First-principles data

Task: estimate the DFT (r2SCAN) result for O₆ReSb (No. 11).
Answer: theoretical density 6.82 g cm⁻³, decomposition energy ΔE_d (compound minus competing phases) 40 meV atom⁻¹ and E_coh 4.89 eV/atom

Q: What does DFT (r2SCAN) give for BeMgP₄PbSn (No. 39)?
A: The theoretical density is 4.374 g cm⁻³, the mean nearest-neighbour (NN) spacing is 2.323 Å, the lattice constant a is 7.958 Å, the b lattice parameter is 7.979 Å and the lattice constant c is 11.55 Å.

Task: estimate the DFT (r2SCAN) result for Be₇Cd₁₆O₂₄Rh (No. 1).
Answer: theoretical density 6.53 g cm⁻³, decomposition energy ΔE_d (compound minus competing phases) 141 meV atom⁻¹ and E_coh 4.04 eV/atom

Q: What does DFT (r2SCAN) give for AlCo₃Fe₄ (No. 127)?
A: The theoretical density is 7.73 g cm⁻³, the decomposition energy ΔE_d (compound minus competing phases) is 34 meV atom⁻¹, the E_coh is 4.78 eV/atom and the D(E_F) is 0.45 per eV per atom.

Q: What does r2SCAN+rVV10 give for chromium diselenide (No. 164)?
A: The theoretical density is 5.74 g cm⁻³, the decomposition energy ΔE_d (compound minus competing phases) is 43 meV atom⁻¹, the E_coh is 3.70 eV/atom and the D(E_F) is 0.49 per eV per atom.

Task: estimate the DFT (r2SCAN) result for GaPtZr₄ (No. 97).
Answer: theoretical density 8.60 g cm⁻³, decomposition energy ΔE_d (compound minus competing phases) 24 meV atom⁻¹, E_coh 5.87 eV/atom and D(E_F) 0.90 per eV per atom

Q: What does DFT (r2SCAN) give for CrMoO₄ (No. 65)?
A: The theoretical density is 5.65 g cm⁻³, the decomposition energy ΔE_d (compound minus competing phases) is 17 meV atom⁻¹ and the E_coh is 5.66 eV/atom.

Task: estimate the DFT (r2SCAN) result for alpha-quartz silica (No. 154).
Answer: theoretical density 2.63 g cm⁻³, decomposition energy ΔE_d (compound minus competing phases) -390 meV atom⁻¹ and E_coh 6.47 eV/atom
As measured, it has a density of 2.65 g/cm³ (β-quartz (low-temperature, trigonal), 298 K) and a cohesive energy of 1859 kJ/mol (α-quartz, 298 K, enthalpy of atomisation from thermochemical data).

Task: estimate the r2SCAN+rVV10 result for BF₃H₃N (No. 160).
Answer: theoretical density 2.07 g cm⁻³, decomposition energy ΔE_d (compound minus competing phases) 21 meV atom⁻¹ and E_coh 4.43 eV/atom
In the lab, BF3H3N (Pbca) shows a density of 1.86 g/cm³ (298 K).

Q: What does DFT (PBEsol) give for neptunium monosulfide (No. 225)?
A: The theoretical density is 11.38 g cm⁻³, the mean nearest-neighbour (NN) spacing is 2.697 Å, the lattice constant a is 5.395 Å and the mean bond length between the S site and its 6 nearest neighbours is 2.697 Å.
Experiment gives it a = 5.527 Å (NaCl type, 298 K).

Q: What does DFT (r2SCAN) give for Mn₃NTi₃ (No. 227)?
A: The theoretical density is 5.93 g cm⁻³, the E_coh is 4.74 eV/atom and the D(E_F) is 0.79 per eV per atom.

Q: What does hybrid DFT (HSE06) give for La₃N₂Sn (No. 59)?
A: The theoretical density is 6.11 g cm⁻³ and the decomposition energy ΔE_d (compound minus competing phases) is 50 meV atom⁻¹.